Simulation summary

[r2SCAN+rVV10] trigonal PtSSe (P3m1, no. 156), -1.5% biaxial strain in the (0001) plane: energy difference ΔE with respect to the unstrained lattice = 5.270 meV/atom, average in-plane stress (tensile positive) = -2.813 GPa
[r²SCAN] tetragonal CaMnAs₂ (P4/nmm, no. 129): ratio of absorption cross-section to particle volume for a small sphere suspended in water at wavelengths of 400 to 700 nm = 19 μm²/μm³, ratio of absorption cross-section to particle volume for a small sphere suspended in water at wavelengths of 700 to 1350 nm = 7.8 μm²/μm³
[HSE06] cubic In₂O₃, V_{In}-Mo_{In} pair: net magnetic moment of the defect with charge 0 = 0 Bohr magnetons
[r²SCAN] rhombohedral MgPt₂Zn₂Ga₂ (R-3m, no. 166): compression modulus = 126 GPa
[r2SCAN+U] monoclinic MgCrSiO₅ (C2/c, no. 15): splitting between the top valence band and the next same-spin band = 0.00 eV
[r²SCAN] orthorhombic Al(OH)₃ (P2₁2₁2₁, no. 19): n-type DOS effective mass = 0.43 mₑ, conduction band effective density of states N_c at 300 K = 7.1e+18 cm^-3, energy separation to the next conduction band = 2.71 eV, effective mass of holes = 8.7 mₑ, density of states effective mass of holes = 15 mₑ, effective density of states at the valence band edge at 300 K = 1.5e+21 cm^-3
[r2SCAN+rVV10] tetragonal La₄SnS₃ (I4/mmm, no. 139): shortest La–S distance = 2.92 Å, shortest La–Sn distance = 3.04 Å
[r2SCAN+rVV10 with HSE06 band edges] tetragonal In₂Se₂S (I4₁md, no. 109), S_{In} center, in the growth that favours it most (remark: From another starting structure this defect rearranged the whole cell, so a lower form exists, its energies are upper limits, and its levels may be wrong): formation energy with the Fermi level at midgap = 1.62 eV
[PBEsol] hexagonal ScTiPbN (P-6m2, no. 187): compression modulus = 124 GPa
[r²SCAN] orthorhombic Ba₂PO₃N (Pnma, no. 62): average on-site force constant of Ba = 98 N/m, average on-site force constant of P = 866 N/m, average on-site force constant of O = 259 N/m, average on-site force constant of N = 309 N/m
[r²SCAN] Y6Zn23C (Fm-3m): enthalpy of formation = -0.39 eV per atom
[r²SCAN] orthorhombic ordered Ba₀.₅Ca₀.₅IrGe₃ (Amm2, no. 38), at 6 GPa: average DOS within approximately ±0.2 eV of the Fermi level = 0.345 states/eV per atom